r2SCAN predicts that double perovskite barium indium tantalate (300 K) has a frequency at which the normalised accumulated lattice thermal conductivity reaches 50% of 83 1/cm and a frequency at which the normalised accumulated lattice thermal conductivity reaches 90% of 269 1/cm.
r2SCAN+rVV10 predicts that BiCuSe<sub>2</sub> (Pnma) (300 K) has a frequency at which the normalised accumulated lattice thermal conductivity reaches 50% of 24 1/cm and a frequency at which the normalised accumulated lattice thermal conductivity reaches 90% of 51 1/cm.